Simulation summary

Q: What does HSE06+D3 give for SrLaPTe (Pmmn)?
A: The total magnetic moment is 0.00 μB/formula unit.

Task: estimate the r2SCAN+rVV10 result for InScS3 (I41/amd).
Answer: total magnetic moment 0.00 μB/formula unit

Q: What does r2SCAN+U give for YFeAs2O8 (I-4m2)?
A: The total magnetic moment is 0.00 μB/formula unit.

Task: estimate the HSEsol result for Zr2TeO6 (P21/c).
Answer: total magnetic moment 0.00 μB/formula unit

Task: estimate the PBE+U result for MnSr2B6O12 (R-3) (remark: another spin order may be lower).
Answer: total magnetic moment 5.00 μB/formula unit

Task: estimate the r2SCAN result for Dion–Jacobson Nb3Sr2RbO10.
Answer: total magnetic moment 0.00 μB/formula unit

Q: What does r2SCAN give for TiFeGe (P-62m)?
A: The total magnetic moment is 0.00 μB/formula unit.

Q: What does PBEsol give for Li3Sb5O13 (R3)?
A: The total magnetic moment is 0.00 μB/formula unit.

Task: estimate the r2SCAN result for Ni5Fe3 (P4/mmm) (remark: another spin order may be lower).
Answer: total magnetic moment 11.78 μB/formula unit

Q: What does BEEF-vdW give for Fe2Pt2Ni3 (Cmmm) (remark: another spin order may be lower)?
A: The total magnetic moment is 7.97 μB/formula unit.

Q: What does r2SCAN+rVV10 give for InCd2CuSe4 (Cm)?
A: The total magnetic moment is 0.00 μB/formula unit.

Q: What does r2SCAN+rVV10 give for NbKTe2 (P31m)?
A: The total magnetic moment is 0.00 μB/formula unit.

Task: estimate the r2SCAN+U result for U3O8 (Cmcm).
Answer: total magnetic moment 0.00 μB/formula unit

Task: estimate the r2SCAN+U result for PaCoF6 (R-3).
Answer: total magnetic moment 4.0 μB/formula unit

Q: What does r2SCAN+U give for CoMg2O4 (P4122) (remark: the magnetic order is undecided)?
A: The total magnetic moment is 1.00 μB/formula unit.

Task: estimate the r2SCAN result for SrP2N4 (P6322).
Answer: total magnetic moment 0.00 μB/formula unit

Task: estimate the r2SCAN result for Pu3CaRb2O12 (C2).
Answer: total magnetic moment 0.00 μB/formula unit

Task: estimate the PBEsol result for MnCu14Ge (P4/mmm) (remark: another spin order may be lower).
Answer: total magnetic moment 4.01 μB/formula unit

Task: estimate the AM05 result for LaCo (P63/mmc) (remark: doubtful: the run may have ended in a false, metastable or unconverged electronic or spin state).
Answer: total magnetic moment 0.00 μB/formula unit

Task: estimate the r2SCAN result for SnHfF6 (R-3).
Answer: total magnetic moment 0.00 μB/formula unit

Q: What does r2SCAN give for CrY2SbO7 (Imma) (remark: the magnetic order is undecided)?
A: The total magnetic moment is 3.00 μB/formula unit.

Task: estimate the r2SCAN result for TiGaN2 (Pnma) (remark: the magnetic order is undecided).
Answer: total magnetic moment 0.00 μB/formula unit

Q: What does r2SCAN+rVV10 give for Sn2P2S6 (Pc)?
A: The total magnetic moment is 0.00 μB/formula unit.

Q: What does r2SCAN give for AlFe2CrC (P4/mmm)?
A: The total magnetic moment is 0.36 μB/formula unit.